First-principles data

crystal  space group  case  method  remark  formation energy with Fermi level in mid gap [eV]
Sr3Al2P4  C2/c  La on Sr's site, site 4e at 0 0.1 0.25, in the growth that favours it most  r2SCAN with HSE06 band edges  -  0.15
olivine-type Mg2SiS4  No. 62  Si-on-Mg antisite defect (Si_Mg), 4a (0, 0, 0), allowed μ_i giving the lowest defect ΔH_f  r2SCAN with HSE06 band edges  -  1.84
rhombohedral ScInS2  No. 166  In vacancy (V_In), growth conditions most conducive to defect formation  r2SCAN with HSE06 band edges  -  -0.33
orthorhombic In2SnO5  No. 63  F substituting for O (F_O), Wyckoff position 8f (0, 0.05, 0.12), at the chemical potential limit most favorable to the defect  r2SCAN with HSE06 band edges  -  -1.35
1T-ZrSe2  P-3m1  Br on Se's site, in the growth that favours it most  r2SCAN+rVV10 with HSE06 band edges  further charges may be stable  -0.28
monoclinic BaBi2B4O10  No. 14  Sn substituting for Bi (Sn_Bi), Wyckoff position 4e (0.27, 0.65, 0.63), at the chemical potential limit most favorable to the defect  r2SCAN with HSE06 band edges  -  1.51
rock-salt LaP  Fm-3m  interstitial P, in the growth that favours it most  r2SCAN+rVV10 with HSE06 band edges  further charges may be stable  1.46
orthorhombic TlAgTe  No. 62  interstitial Ag (Ag_i), growth conditions most conducive to defect formation  r2SCAN+rVV10 with HSE06 band edges  -  0.73